DFT results

MACE-MPA-0 (machine-learned potential) gives Fe₅Pd (P3̄m1) (remark: not the ground state) a unit cell volume (Z = 2) of 151.6 Å³ and a volume per atom of 12.63 Å³.

r²SCAN+SOC predicts that WTi3C4 (Amm2) has a unit cell volume of 208.2 Å³ and a number of atoms in the cell of 16.

PBEsol gives ZrTaTi2Si4 (Cmmm) a unit cell volume (16 atoms) of 246.3 Å³.

PBEsol predicts that LaSO (Cmce) has a unit cell volume of 453.8 Å³ and a number of atoms in the cell of 24.

PET-MAD-S 1.6 (machine-learned potential) gives Hf₄AgGaN₂ (P6̄m2) a unit cell volume (Z = 1) of 126.0 Å³.

PBEsol gives ZrSiO4 (Imm2) a unit cell volume of 574.1 Å³ and a number of atoms in the cell of 24.

PBEsol predicts that InBSF₄ (F4̄3m) has a unit cell volume (28 atoms) of 349.0 Å³.

r²SCAN+rVV10 gives Hg2TaNbH2S4 (P-6m2) a unit cell volume of 176.2 Å³, a number of formula units Z of 1 and a volume per atom of 17.62 Å³.

r²SCAN+rVV10 predicts that Ba₄SbOTe (Cmcm) has a unit cell volume (Z = 4) of 996.8 Å³.

PET-MAD-S 1.6 (machine-learned potential) gives PbGe₅Si₁₀ (P1) a unit cell volume (Z = 1) of 351.9 Å³.

r²SCAN gives Nb₂Mn₃Al (P6₃/mmc) a unit cell volume of 177.4 Å³ and a number of atoms in the cell of 12.

AM05 predicts that CuInW₂O₈ (C2/c) has a unit cell volume of 557.3 Å³, a number of atoms in the cell of 48 and a volume per atom of 11.61 Å³.